orthorhombic Na2NiSe2 (Cmc2_1) / r2SCAN / volume of the conventional unit cell 424.8 Å³ / number of formula units Z 4 / volume per atom 21.24 Å³
Ti3SiC2 MAX phase / LAK / conventional cell volume 146.2 Å³ / number of formula units Z 2 / volume per atom 12.18 Å³
InAlGa2As4 (P-42m) / PBE / volume of the unit cell (8 atoms) 200.5 Å³
tetragonal Sc2PdSb3 (P-4m2) / SCAN+rVV10 / cell volume V 133.6 Å³ / number of atoms in the cell 6
hexagonal Zr6NiGa2 (P-62m) / r2SCAN / cell volume 179.5 Å³ / number of formula units Z 1
SnZnSSe (R3m) / PBEsol / cell volume V (hexagonal axes) 286.9 Å³ / number of formula units Z 3 / volume per atom 23.91 Å³
orthorhombic Ag3Pt5 (Amm2) / EAM (force field) / cell volume V 244.8 Å³ / number of atoms in the cell 16
tetragonal WAs (I4_1md) / r2SCAN / cell volume 130.0 Å³ / number of formula units Z 4
tetragonal CaTiAu2Sn2 (I-42d) / r2SCAN / volume of the unit cell 549.8 Å³ / number of formula units Z 4 / volume per atom 22.91 Å³
monoclinic Ba2Sr2HfZr3O12 (P2_1) / r2SCAN / volume of the unit cell 573.6 Å³ / number of atoms in the cell 40
Pt2In3Al (Cmmm) / PET-OMat-S (machine-learned potential) / volume of the conventional unit cell 512.4 Å³ / number of atoms in the cell 24
trigonal TiWMoSe6 (P3m1) / rVV10 / unit cell volume 195.2 Å³ / number of atoms in the cell 9
rhombohedral Rb2KCu3P2 (R-3m) / r2SCAN / cell volume (hexagonal axes) 604.2 Å³ / number of formula units Z 3
tetragonal Au2CuPbTe4 (I-42m) / OFR2 / cell volume 486.0 Å³ / number of atoms in the cell 16
tetragonal Li4Ag5CuCd4In10S24 (P-4) / r2SCAN+rVV10 / cell volume V 1128 Å³ / number of formula units Z 1 / volume per atom 23.51 Å³
monoclinic In2GaScAl2N6 (Cm) / PET-OMAD-S (machine-learned potential) / volume of the unit cell (Z = 2) 305.9 Å³
rock salt VC / BEEF-vdW / volume of the conventional unit cell 71.98 Å³ / number of formula units Z 4
Cs2TaNbTe6 (Fm-3m) / r2SCAN / unit cell volume 1371 Å³ / number of formula units Z 4 / volume per atom 34.27 Å³
TaRu4Al3 (P4/mmm) / MS0 / unit cell volume 110.5 Å³ / number of formula units Z 1
NaCl-type ThC / r2SCAN / cell volume V (8 atoms) 154.3 Å³ / volume per atom 19.29 Å³
tetragonal Ba2SbH (P4/nmm) / PET-MAD-S 1.6 (machine-learned potential) / volume of the conventional unit cell 257.4 Å³ / number of formula units Z 2
hexagonal NaNbS2 (P6_3/mmc) / PET-OMat-S (machine-learned potential) / cell volume 145.9 Å³ / number of atoms in the cell 8
monoclinic Zn4PbGeO8 (C2/m) / HSE06 / unit cell volume (28 atoms) 319.8 Å³
Sc2Pd3Sn (P-3m1) / r2SCAN / volume of the unit cell 106.0 Å³ / number of atoms in the cell 6 / volume per atom 17.66 Å³
orthorhombic SrCaCr2O5 (Pmmm) / PBEsol (remark: not the ground state) / unit cell volume (Z = 1) 106.2 Å³
monoclinic Sc3AsTe2 (C2/m) / r2SCAN / unit cell volume 572.2 Å³ / number of atoms in the cell 24
rhombohedral CsSmO2 (R-3m) / PBEsol / conventional cell volume (hexagonal axes, Z = 3) 226.6 Å³
monoclinic MgSbS2I (C2/m) / r2SCAN / unit cell volume 514.5 Å³ / number of formula units Z 4 / volume per atom 25.73 Å³
FeNbVO6 (P1) / PBEsol / volume of the conventional unit cell (Z = 1) 104.2 Å³ / volume per atom 11.57 Å³
hexagonal AgCu3InBi (P-6m2) / r2SCAN / volume of the conventional unit cell 108.6 Å³ / number of formula units Z 1
Pu2Ti2O5Te2 (I4/mmm) / r2SCAN+rVV10 / volume of the unit cell (22 atoms) 392.0 Å³
triclinic MgHg2Se2S (P1) / PBEsol / cell volume (12 atoms) 320.0 Å³